DFT results

When NaGeTeO5 (space group C2/c) is calculated with r2SCAN meta-GGA, the electrons per atom (filled shells, Ge 4s) is 0.5, the band centre from the Fermi level (filled shells, Ge 4s) is -9.33 eV, the electrons per atom (filled shells, Ge 4p) is 1.0, the band centre from the Fermi level (filled shells, Ge 4p) is -6.26 eV, the electrons per atom (filled shells, Te 5s) is 1.2 and the band centre from the Fermi level (filled shells, Te 5s) is -9.82 eV. When La3Al4 (space group Immm) is calculated with r2SCAN meta-GGA, the electrons per atom (filled shells, La 5d) is 2.1, the band centre from the Fermi level (filled shells, La 5d) is -1.29 eV, the electrons per atom (filled shells, La 4f) is 0.1, the band centre from the Fermi level (filled shells, La 4f) is -1.04 eV, the electrons per atom (filled shells, Al 3p) is 2.2 and the band centre from the Fermi level (filled shells, Al 3p) is -1.66 eV. When potassium sodalite (K4Al3Si3O12Cl) is calculated with r2SCAN meta-GGA, the electrons per atom (filled shells, O 2p) is 5.3, the band centre from the valence band top (filled shells, O 2p) is -2.25 eV, the electrons per atom (filled shells, Cl 3p) is 5.8 and the band centre from the valence band top (filled shells, Cl 3p) is -0.40 eV. When Ho4Ni2InGe4 (space group C2/m) is calculated with r2SCAN meta-GGA, the electrons per atom (filled shells, In 5p) is 2.1, the band centre from the Fermi level (filled shells, In 5p) is -3.04 eV, the electrons per atom (filled shells, Ge 4s) is 1.3, the band centre from the Fermi level (filled shells, Ge 4s) is -9.02 eV, the electrons per atom (filled shells, Ge 4p) is 3.1 and the band centre from the Fermi level (filled shells, Ge 4p) is -3.01 eV. When TaV3Mo6 (space group P-1) is calculated with r2SCAN meta-GGA, the electrons per atom (filled shells, Ta 5d) is 4.0, the band centre from the Fermi level (filled shells, Ta 5d) is -2.18 eV, the electrons per atom (filled shells, V 3d) is 3.9, the band centre from the Fermi level (filled shells, V 3d) is -1.54 eV, the electrons per atom (filled shells, Mo 4d) is 5.2 and the band centre from the Fermi level (filled shells, Mo 4d) is -2.49 eV. We ran r2SCAN meta-GGA on CaCd2IrO6 (space group P21/c) and found that its electrons per atom (filled shells, Cd 4d) is 9.9, its band centre from the valence band top (filled shells, Cd 4d) is -7.08 eV, its electrons per atom (filled shells, Ir 5d) is 6.0, its band centre from the valence band top (filled shells, Ir 5d) is -4.89 eV, its electrons per atom (filled shells, O 2p) is 5.1 and its band centre from the valence band top (filled shells, O 2p) is -2.83 eV. We ran r2SCAN meta-GGA on VWFe2 (space group P4/mmm) and found that its electrons per atom (filled shells, V 3d) is 3.9, its band centre from the Fermi level (filled shells, V 3d) is -2.23 eV, its electrons per atom (filled shells, W 5d) is 5.1, its band centre from the Fermi level (filled shells, W 5d) is -2.68 eV, its electrons per atom (filled shells, Fe 3d) is 6.7 and its band centre from the Fermi level (filled shells, Fe 3d) is -2.80 eV. We ran r2SCAN meta-GGA on Ba2Ni2Sb2N (space group C2/m) and found that its electrons per atom (filled shells, Ba 5p) is 6.0, its band centre from the Fermi level (filled shells, Ba 5p) is -13.67 eV, its electrons per atom (filled shells, Ni 3d) is 8.7, its band centre from the Fermi level (filled shells, Ni 3d) is -2.32 eV, its electrons per atom (filled shells, Sb 5s) is 1.8 and its band centre from the Fermi level (filled shells, Sb 5s) is -9.60 eV.